{"formula": "cubic perovskite SrHfO₃", "xc": "DFT-PBE", "cell volume V [Å³]": 70.10, "number of atoms in the cell": 5}
{"formula": "Ti₂WCr₃", "sg": "No. 123", "xc": "DFT-PBEsol", "cell volume V (Z = 1) [Å³]": 80.48}
{"formula": "CaMg5P4", "sg": "P-3m1", "xc": "PET-MAD-S 1.6 (machine-learned potential)", "cell volume V (Z = 1) [Å³]": 204.5, "volume per atom [Å³]": 20.45}
{"formula": "LaZrF₇", "sg": "No. 4", "xc": "r²SCAN+rVV10", "cell volume V (Z = 2) [Å³]": 305.6}
{"formula": "Mg4AgGa2", "sg": "Cmmm", "xc": "DFT (r2SCAN)", "cell volume V (14 atoms) [Å³]": 280.0}
{"formula": "BaGa₃", "sg": "No. 194", "xc": "DFT-PBEsol", "cell volume V [Å³]": 199.7, "number of formula units Z": 2, "volume per atom [Å³]": 24.96}
{"formula": "β-PbO2", "sg": "P42/mnm", "xc": "MACE-MPA-0 (machine-learned potential)", "cell volume V (Z = 2) [Å³]": 89.19}
{"formula": "ZnPbSe₂", "sg": "No. 99", "xc": "MACE-MPA-0 (machine-learned potential)", "cell volume V (4 atoms) [Å³]": 116.9}